DFT results

## rhombohedral ULi12N6 (space group R-3, rhombohedral)
r2SCAN results
energy separation ΔE to the next valence band: 0.01 eV

## CuPt-ordered GaInP2 (space group R3m, rhombohedral)
r2SCAN results
energy separation ΔE to the next valence band: 0.00 eV

## monoclinic Tb(CH3ON)2(HCO2)3 (space group C2, monoclinic)
r2SCAN results
energy separation ΔE to the next valence band: 0.03 eV

## Ca3O2(SO4) (space group Cmc21)
r2SCAN results
energy separation ΔE to the next valence band: 0.40 eV

## tetragonal TaLiK2O4 (space group I-4, tetragonal)
r2SCAN results
energy separation ΔE to the next valence band: 0.00 eV

## monoclinic Bi2KRb3O5 (space group Cm, monoclinic)
r2SCAN results
energy separation ΔE to the next valence band: 0.12 eV

## rhombohedral gallium telluride (GaTe) (space group R-3m, rhombohedral)
r²SCAN+rVV10 results
energy separation ΔE to the next valence band: 1.12 eV

## monoclinic ScRbGeS4 (space group P21/m, monoclinic)
r²SCAN+rVV10 results
energy separation ΔE to the next valence band: 0.37 eV

## tetragonal Cd4OF6 (space group P42/nmc, tetragonal)
r2SCAN results
energy separation ΔE to the next valence band: 0.00 eV

## LaAgOS (space group P4/nmm)
r2SCAN results
energy separation ΔE to the next valence band: 0.00 eV

## monoclinic MgLi4PoO6 (space group C2, monoclinic)
r2SCAN results
energy separation ΔE to the next valence band: 0.03 eV

## WMoS4 (space group P-6m2)
r²SCAN+rVV10 results
energy separation ΔE to the next valence band: 0.59 eV